According to r2SCAN+rVV10, AsS$_{5}$Cl (P1) has an electric field gradient V$_{zz}$ at As of -22.4 ×10²¹ V/m², an EFG asymmetry parameter η at the As site of 0.70, an As quadrupolar coupling constant C$_{Q}$ (absolute value) of 169 MHz, a highest NQR transition frequency for As of 91.1 MHz, an electric field gradient V$_{zz}$ at Cl of 25.7 ×10²¹ V/m² and an EFG asymmetry parameter η at the Cl site of 0.02. According to r2SCAN, ZrSiSb2 (Pm) has a C$_{11}$ of 133 GPa, a C$_{12}$ of 71.3 GPa, a C$_{13}$ of 42.3 GPa, a C$_{22}$ of 162 GPa, a C$_{23}$ of 44.1 GPa and a C$_{33}$ of 197 GPa.